crystal  space group  method  ε″ (interband, 0.5 eV)  ε″ (interband, 0.75 eV)  ε″ (interband, 1 eV)  ε″ (interband, 1.25 eV)  ε″ (interband, 1.5 eV)  ε″ (interband, 2 eV)
DyCuIn  P-62m  r²SCAN  26  44  35  30  29  16